When Ag₃Sb with 1/18 substitution of Ag atoms by Cu is calculated with DFT (r2SCAN), the volume change vs. the unreacted elements is -6.86 %, the heat of formation (ΔH_form) is 0.0608 eV/atom and the formation energy relative to competing phases is 0.061 eV/atom.
When AgIn with 4/10 of the Ag sublattice occupied by Pt and 4/10 of the In sublattice by Ga is calculated with DFT (r2SCAN) (remark: it fails the test of stability), the volume change vs. the unreacted elements is -4.32 %, the heat of formation (ΔH_form) is -0.256 eV/atom and the formation energy relative to competing phases is 0.13 eV/atom.